Simulation summary

V₁₃Al₃ [Amm2, no. 38] / r2SCAN+SOC / magnetic anisotropy energy: 0.0031 meV per magnetic atom / spin magnetisation: 0.06 T
CaY₃Ni₁₄ [R3m, no. 160] / r2SCAN+SOC / magnetic anisotropy energy: 0.0077 meV per magnetic atom / spin magnetisation: 0.19 T